DFT-r2SCAN gives ZnAl10O16 in R3m an E_hull of 29 meV per atom, a cohesion energy of 6.24 eV per atom and a density ρ of 3.92 g/cm^3.

r2SCAN+U predicts that orthorhombic BaLa2CrO5 in #71 has an E_hull of 112 meV per atom and a density ρ of 6.35 g/cm^3.